BLYP+SOC predicts that Fr₂BaCl₄ (space group I4/mmm, no. 139) has a lowest optical phonon at the zone centre (negative if imaginary) of -28.05 cm⁻¹. DFT (r2SCAN) gives NiCu₂In₄ (space group R3̄m, no. 166) (+2% (0001) biaxial strain) a lowest optical phonon at the zone centre (negative if imaginary) of 68.09 cm⁻¹. MACE-MPA-0 (machine-learned potential) gives Au₂Cu₂Sn (space group I4mm, no. 107) a lowest optical phonon at the zone centre (negative if imaginary) of 44.40 cm⁻¹. PET-MAD-S 1.6 (machine-learned potential) gives NaLiSe (space group P4₂/mmc, no. 131) a lowest optical phonon at the zone centre (negative if imaginary) of 74.36 cm⁻¹. PET-OMat-S (machine-learned potential) gives Cr₅Ta (space group P6/mmm, no. 191) a lowest optical phonon at the zone centre (negative if imaginary) of 90.71 cm⁻¹. r2SCAN+rVV10 gives Pt2S2ClF3 (space group P1) a lowest optical phonon at the zone centre (negative if imaginary) of 69.86 cm⁻¹. DFT (r2SCAN) gives MnRuNiAl (space group F4̄3m, no. 216) (+2.25% uniaxial strain parallel to [001]) a lowest optical phonon at the zone centre (negative if imaginary) of 199.6 cm⁻¹. DFT (PBEsol) predicts that Pb₅SO₈ (space group P2₁/c, no. 14) (-1% (001) biaxial strain) has a lowest optical phonon at the zone centre (negative if imaginary) of 24.96 cm⁻¹. PET-MAD-S 1.6+D3(BJ) (machine-learned potential) predicts that CdZn3Se2Te2 (space group Cm) (+2.4% biaxial strain in the (001) plane) has a lowest optical phonon at the zone centre (negative if imaginary) of 41.40 cm⁻¹. r2SCAN+D4 predicts that γ-Mg₂SiO₄ (+1% (110) biaxial strain) has a lowest optical phonon at the zone centre (negative if imaginary) of 203.6 cm⁻¹, a mean electronic relative permittivity of 2.905 and a long-wavelength refractive index (mean over directions) of 1.704. As measured, unstrained Mg2SiO4 (forsterite, Pnma) has a refractive index of 1.66 (at 589 nm). DFT (r2SCAN) gives Ga5Al3Sb8 (space group P3m1) a lowest optical phonon at the zone centre (negative if imaginary) of 23.78 cm⁻¹, a mean lattice thermal conductivity at 300 K of 29.66 W/(m K), a lattice thermal conductivity across the c axis at 300 K of 33.49 W/(m K), a lattice thermal conductivity along the c axis at 300 K of 21.99 W/(m K) and a mean lattice thermal conductivity at 300 K with a single isotope of each element of 30.25 W/(m K). PET-OMat-S (machine-learned potential) predicts that YAs₂P (space group Pm, no. 6) has a lowest optical phonon at the zone centre (negative if imaginary) of 75.78 cm⁻¹. DFT (LDA) gives Sc4ZrFe5 (space group P4/mmm) a lowest optical phonon at the zone centre (negative if imaginary) of 52.03 cm⁻¹. r2SCAN+D3(BJ) predicts that Sb₂O₃ (space group P2₁/c, no. 14) (-1.2% (010) biaxial strain) (remark: doubtful: it relaxed to a cell whose proportions differ from the given one's by over 8%) has a lowest optical phonon at the zone centre (negative if imaginary) of 19.68 cm⁻¹. DFT (PBEsol) gives In2Al2PSb3 (space group R3m) a lowest optical phonon at the zone centre (negative if imaginary) of 30.53 cm⁻¹. SevenNet-0 (machine-learned potential) predicts that MnIrCoGe (space group F-43m) (at 12 GPa) has a lowest optical phonon at the zone centre (negative if imaginary) of 82.89 cm⁻¹. DFT (PBEsol) predicts that ZrNi₂Hg₃ (space group P6/mmm, no. 191) (remark: doubtful: two programs disagree under PBEsol) has a lowest optical phonon at the zone centre (negative if imaginary) of -62.25 cm⁻¹. SevenNet-0 (machine-learned potential) gives NiCuSn₄ (space group P4/mmm, no. 123) (shear strain of +1.2% between the [110] and [001] directions) a lowest optical phonon at the zone centre (negative if imaginary) of 35.04 cm⁻¹. PBE0 predicts that NaAlAsH (space group P6₃mc, no. 186) (at 6 GPa) has a lowest optical phonon at the zone centre (negative if imaginary) of 78.22 cm⁻¹. DFT (r2SCAN) predicts that CsKS (space group P4₂/mmc, no. 131) has a lowest optical phonon at the zone centre (negative if imaginary) of 49.50 cm⁻¹. r2SCAN+D3(BJ) predicts that TiMoSSe₃ (space group P3m1, no. 156) (+0.8% (0001) biaxial strain) has a lowest optical phonon at the zone centre (negative if imaginary) of 25.54 cm⁻¹. hybrid DFT (HSE06) gives ScMoN₃ (space group Ama2, no. 40) (+4.5% (100) biaxial strain) a lowest optical phonon at the zone centre (negative if imaginary) of -105.1 cm⁻¹. DFT (r2SCAN) gives AuCd (space group Pnma) (on the lattice of AuGa) a lowest optical phonon at the zone centre (negative if imaginary) of 46.59 cm⁻¹. EAM (force field) predicts that Co2Pt2Ni3 (space group Cm) has a lowest optical phonon at the zone centre (negative if imaginary) of 82.60 cm⁻¹.